Sr2IrPt3Al4 (P-4m2, tetragonal) by DFT-r2SCAN → incompressibility 111 GPa
Au2BiTe (R-3m) by r2SCAN+rVV10 → DOS(E_F) 0.49 per eV per atom
KPtO2 (Cmcm, orthorhombic) by DFT-r2SCAN → shortest Pt–O bond length 1.97 Å, shortest K–O bond length 2.68 Å
Ba2InBiO (P21/m) by r2SCAN+rVV10 → incompressibility 34 GPa
B33 ZrPt by BEEF-vdW → E_f -1.1 eV/atom [experiment: formation enthalpy -190 kJ/mol, or -0.99 eV/atom]
BaGa4Al3 (P4/mmm) by DFT-r2SCAN (remark: metallic, and in good metals electrons carry most of the heat) → κ_el at 300 K from the Wiedemann–Franz relation 45 W/m·K, ratio of bulk to shear moduli (K/G) 1.63, P-wave velocity V_P 4.71 km/s, transverse sound velocity 2.74 km/s, Debye sound velocity v_D 3.04 km/s, T_Debye 325 K, lower limit of lattice thermal conductivity 0.73 W/m·K
Ag6SbAsS6 (R3, rhombohedral) by r2SCAN+SOC → undoped Seebeck coefficient at 600 K in the density-of-states scattering model 377 μV K⁻¹, undoped Seebeck coefficient at 900 K in the density-of-states scattering model 352 μV K⁻¹
Li3TaO4 (P2/c, monoclinic) by DFT-r2SCAN → high-frequency dielectric constant ε_∞ (r2SCAN) 3.57
Ba2CrWO6 (I4/mmm, tetragonal) by DFT-HSE06 → electronic part of the relative permittivity (ε_el) 4.81, optical index n 2.19, optical anisotropy Δn 0.101, normal-incidence reflectance below the band gap 0.140, electronic polarizability 18.5 Å³ per formula unit
BaCo2Ga6Al3 (P6/mmm, hexagonal) by DFT-r2SCAN → second-order elastic constant C11 166 GPa, second-order elastic constant C12 54.1 GPa, second-order elastic constant C13 42.2 GPa, second-order elastic constant C33 174 GPa, second-order elastic constant C44 73.8 GPa
ScPt2Zn2Ga2 (R-3m, rhombohedral) by DFT-HSE06 → electronic density of states near the Fermi level (within about 0.2 eV) 0.387 states/eV per atom
MgZnS2 (Pmc21), Al on Zn's site, in the growth that favours it most by r2SCAN with HSE06 band edges → defect formation energy at the valence band maximum (q = +1) -2.44 eV, defect formation energy at the valence band maximum (q = 0) 1.39 eV, defect formation energy at the valence band maximum (q = -1) 5.47 eV
SnSe2 monolayer contacted by Al(100) by r2SCAN+rVV10 (remark: the sheet didn't stay whole) → W_ad (unrelaxed) 5.14 J/m², equilibrium interlayer distance d_eq 1.66 Å, work function Φ of the contact 4.36 eV, change in vacuum level upon adsorption of the 2D material 0.720 eV
Hg2MoO4 (P2/c, monoclinic) by derived from perturbation theory for the dielectric response (r2SCAN) → in-plane birefringence 0.644
K3AlF6 (Fm-3m, cubic), -1% equibiaxial strain in (001) by G0W0+BSE → binding energy E_b of the lowest-energy direct exciton 1.715 eV, refractive index at 589 nm including excitonic effects 1.390 [experiment: unstrained K3AlF6 (I41/a): refractive index 1.377 (at 589 nm)]
Cs2InNpBr6 (Pmmn, orthorhombic) by r2SCAN+U → E_f -1.8 eV/atom
wurtzite GaN, Ga-site Cr by DFT-HSE06 → 0–0 transition energy for hole capture starting from charge state 0 2.07 eV, Franck–Condon relaxation energy on hole trapping by the 0 charge state 0.72 eV, average vibrational quantum for hole capture by a center of charge 0 76 meV, lower-bound estimate of the Huang–Rhys parameter S for hole trapping in charge state 0 9.5, classical energy barrier for hole capture by multiphonon emission at charge 0 0.63 eV, peak emission energy E_em for hole capture at charge 0 (if radiative) 1.35 eV
ZnIn2Cl4 (P2_1/m, monoclinic) by r2SCAN+rVV10 → average QTAIM charge of Zn 1.15 e, average QTAIM charge of In 0.81 e, average QTAIM charge of Cl -0.69 e
SrAuGa (Imm2) by DFT-r2SCAN → worst-axis resistivity scaling figure of merit ρ_0 × λ 51.1 ×10⁻¹⁶ Ω m²
Sc7B10S2 (P-6m2) by DFT-r2SCAN → cell volume per atom 12 A^3/atom
Ca2Mn2Rh2As3P (C2, monoclinic) by PET-OMat-S (machine-learned potential) → modulus of rigidity (Hill average) 45.84 GPa, E_VRH 114.4 GPa, ω_max(Γ) of the simulation cell 375.5 1/cm, mixing enthalpy with respect to I-4m2 CaMnRhP2 and I-4m2 CaMnRhAs2 3.429 meV per atom, isotropic Poisson ratio (VRH) 0.248, polycrystalline longitudinal sound velocity 4.663 km/s
MnPt8Al2 (C2/m, monoclinic) by DFT-r2SCAN → Mn 3d PDOS per atom integrated over occupied states 5.4, E_F-referenced center of mass of the occupied Mn 3d partial DOS -3.07 eV, Pt 5d PDOS per atom integrated over occupied states 9.0, E_F-referenced center of mass of the occupied Pt 5d partial DOS -3.52 eV, Al 3p PDOS per atom integrated over occupied states 2.2, E_F-referenced center of mass of the occupied Al 3p partial DOS -5.01 eV
LuSe2 (Pma2) by DFT-HSE06 → theoretical E_gap 0.5 eV
GdTa3O9 (Pnma, orthorhombic), 155Gd Mössbauer resonance by DFT-r2SCAN → gadolinium isomer shift δ_IS (rel. to source in SmPd3 matrix) 0.62 mm/s, quadrupolar coupling constant at the Gd nucleus 8.20 mm/s, principal EFG component V_zz at the Gd site 18.6 ×10²¹ V/m², η of the EFG at Gd 0.65
C8H12Cl2O4 (P2_1/c, monoclinic) by r2SCAN+rVV10 → electron effective mass 8.80 m_0
hexagonal KLiSO4 by DFT-r2SCAN → frequency of the strongest IR mode 1115 1/cm, integrated intensity of the strongest infrared absorption band 1520 km/mol, IR intensity summed over all modes 3397 km/mol, frequency of the highest polar LO mode 1202 1/cm
ordered InBr0.6Cl0.4 (C2/m, monoclinic) by r2SCAN+rVV10 → electron effective mass 0.19 m_0
AgPt2S4 (P2/m, monoclinic) by r2SCAN shifted to the HSE06 gap → theoretical energy difference ΔE (absorption onset minus band gap) 0.58 eV, photon energy at which the direct absorption coefficient reaches 10 μm⁻¹ 1.94 eV, absorption coefficient at 589 nm from direct transitions 18 per μm, ideal PCE at 0.5 μm absorber thickness (direct transitions only) 16.8 %
ScHf2Ir9 (P4/mmm, tetragonal) by DFT-r2SCAN → unscreened intraband plasma energy 5.69 eV, lowest of the three principal unscreened plasma energies 5.40 eV, lowest plasmon energy 13.82 eV, −ε_1/ε_2 at 633 nm 0.07, opaque-surface solar absorptance α_sol 37 %, daylight transmission at 10 nm thickness 22 %
Ba2Cu3O6 (P2/m) by r2SCAN shifted to the HSE06 gap → static refractive index n(0) 2.44, electronic part of the relative permittivity (ε_el) 5.95, real part of the complex refractive index at 589 nm 3.27, static electronic birefringence 0.999, birefringence at 589 nm 2.934, photon energy at which the direct absorption coefficient reaches 1 μm⁻¹ 1.68 eV
Zr6AlSn (P4/mmm, tetragonal), 119Sn Mössbauer resonance by DFT-r2SCAN → Sn IS vs. CaSnO3 or SnO2 1.49 mm/s, Sn quadrupole splitting 0.10 mm/s, principal EFG component V_zz at the Sn site -1.21 ×10²¹ V/m², η of the EFG at Sn 0.00
NiTa2O6(001) slab (P4_2/mnm, tetragonal), outermost layer half a plane of NiO2, subsurface TaO2 by r2SCAN+U → surface energy σ 1.5 J/m²